{"formula": "I6Rb2Zr", "sg": "Fm-3m", "xc": "HSE06", "conventional cell volume [Å³]": 1631, "number of formula units Z": 4}
{"formula": "C3GeSi4", "sg": "Cm", "xc": "optB88-vdW", "unit cell volume (Z = 2) [Å³]": 208.7}